{"compound": "Zn4As3P5", "space_group": "P1, #1", "method": "PBEsol", "cell volume [Å³]": 249.1, "number of formula units Z": 1}
{"compound": "SrYAuSeTe2", "space_group": "Cmcm, #63", "method": "PBEsol", "cell volume (Z = 4) [Å³]": 655.5, "volume per atom [Å³]": 27.31}
{"compound": "NiFe", "space_group": "R-3m, #166", "method": "EAM (force field)", "cell volume (hexagonal axes, 24 atoms) [Å³]": 271.0, "volume per atom [Å³]": 11.29}
{"compound": "Mn2RuC6P6", "space_group": "P-31m, #162", "method": "r2SCAN", "remark": "not the ground state", "cell volume [Å³]": 303.4, "number of formula units Z": 1}
{"compound": "NaVF3", "space_group": "Imma, #74", "method": "N12", "cell volume (20 atoms) [Å³]": 242.8, "volume per atom [Å³]": 12.14}
{"compound": "Nb4MnGaSi2", "space_group": "I4/mcm, #140", "method": "r2SCAN", "cell volume [Å³]": 498.2, "number of formula units Z": 4}
{"compound": "MnNi6In", "space_group": "P4/mmm", "method": "PBEsol", "cell volume [Å³]": 92.88, "number of atoms in the cell": 8}
{"compound": "LaZn3Ga4", "space_group": "P4/mmm, #123", "method": "r2SCAN", "cell volume (Z = 1) [Å³]": 149.9}
{"compound": "L11 PtPd", "space_group": "R-3m", "method": "r2SCAN", "cell volume (hexagonal axes) [Å³]": 90.32, "number of formula units Z": 3, "volume per atom [Å³]": 15.05}
{"compound": "Sr3Ge2Sb4", "space_group": "Cc, #9", "method": "r2SCANh", "cell volume (36 atoms) [Å³]": 1190}
{"compound": "VMo2Si3C6", "space_group": "P3m1, #156", "method": "r2SCAN", "cell volume (Z = 1) [Å³]": 135.3}
{"compound": "Li2CrO3", "space_group": "C2/c, #15", "method": "r2SCAN+U", "cell volume [Å³]": 237.1, "number of formula units Z": 4}
{"compound": "Sc2Ni3Ru", "space_group": "P63/mmc", "method": "r2SCAN", "cell volume (Z = 2) [Å³]": 169.0, "volume per atom [Å³]": 14.08}
{"compound": "RbInMo2O8", "space_group": "P-3m1, #164", "method": "r2SCAN", "cell volume (Z = 1) [Å³]": 225.4}
{"compound": "oP10-CrB4", "method": "r2SCAN", "cell volume (Z = 2) [Å³]": 73.15}
{"compound": "LuIrAl", "space_group": "P-62m, #189", "method": "r2SCAN", "cell volume [Å³]": 164.1, "number of atoms in the cell": 9}
{"compound": "Sn3Pb3Si2", "space_group": "P3m1", "method": "r2SCAN+rVV10+SOC", "cell volume (Z = 1) [Å³]": 261.0}
{"compound": "PdAg4", "space_group": "Immm", "method": "r2SCAN", "cell volume (10 atoms) [Å³]": 167.3}
{"compound": "Mg5PdZn", "space_group": "P4/mmm, #123", "method": "HSE06", "cell volume [Å³]": 141.9, "number of atoms in the cell": 7}
{"compound": "AlB2-type CrB2", "method": "optB88-vdW", "cell volume (Z = 1) [Å³]": 23.19}
{"compound": "Cs2O6IBr", "space_group": "Cm, #8", "method": "revPBE+D3(BJ)", "cell volume (20 atoms) [Å³]": 410.0}
{"compound": "Zr5MnPb3", "space_group": "P6_3/mcm, #193", "method": "r2SCAN", "cell volume (Z = 2) [Å³]": 396.4}
{"compound": "PdSn", "space_group": "Pnma", "method": "PET-OMat-S (machine-learned potential)", "cell volume (Z = 4) [Å³]": 159.3, "volume per atom [Å³]": 19.92}
{"compound": "Hf3Te2", "space_group": "I4/mmm, #139", "method": "r2SCAN+D4", "cell volume (Z = 2) [Å³]": 251.8, "volume per atom [Å³]": 25.18}
{"compound": "MnFe8Co3Pd4", "space_group": "P4mm, #99", "method": "PBEsol", "cell volume [Å³]": 192.7, "number of formula units Z": 1}
{"compound": "ε-TaN", "space_group": "P-62m, #189", "method": "LAK", "cell volume [Å³]": 70.02, "number of atoms in the cell": 6}
{"compound": "NbMo", "space_group": "Cmmm, #65", "method": "MS2", "cell volume [Å³]": 66.67, "number of atoms in the cell": 4}
{"compound": "Mn2SbAs", "space_group": "P-6m2, #187", "method": "SevenNet-l3i5 (machine-learned potential)", "cell volume [Å³]": 72.17, "number of formula units Z": 1}
{"compound": "In4Ga2As3Sb3", "space_group": "Amm2", "method": "PBE", "cell volume [Å³]": 628.0, "number of atoms in the cell": 24}
{"compound": "MnRu6Al", "space_group": "P4/mmm", "method": "PET-OMat-S (machine-learned potential)", "cell volume [Å³]": 108.9, "number of formula units Z": 1, "volume per atom [Å³]": 13.62}
{"compound": "In2Al2As3Bi", "space_group": "Amm2, #38", "method": "LDA", "cell volume (Z = 2) [Å³]": 429.3, "volume per atom [Å³]": 26.83}
{"compound": "BaSrGa2Al2", "space_group": "P4mm, #99", "method": "HISS", "cell volume (6 atoms) [Å³]": 158.7, "volume per atom [Å³]": 26.46}